crystal & space group & functional & reflectance at 450 nm [%] & reflectance at 550 nm [%] & reflectance at 633 nm [%] & reflectance at 650 nm [%] \\
\hline
LiPd2In & I4/mmm & DFT-r2SCAN & 53 & 60 & 67 & 69 \\
La2FeZnC & P4/mmm & DFT-r2SCAN & 54 & 54 & 53 & 54 \\
Ni3RhGe4 & Pm & DFT-r2SCAN & 49 & 52 & 53 & 53 \\
Ni2PtSn & Fm-3m & DFT-r2SCAN & 38 & 55 & 59 & 59 \\